Computed values

formula, space group, case, theory, dissolution energy of copper [eV], solution energy of Cu at the solubility limit [eV], V(cell with one Cu solute) − V(pristine cell) [Å^3], excess of the dissolution enthalpy at saturation over its element-referenced value [eV]
ScZrW2MoC5, Pm, dilute Cu solute, r2SCAN, 3.21, 3.21, 9.4, 0.00
C7Nb8Zr3, "P-3m1, trigonal", copper dissolved at low concentration, r2SCAN, 2.79, 2.83, -2.9, 0.04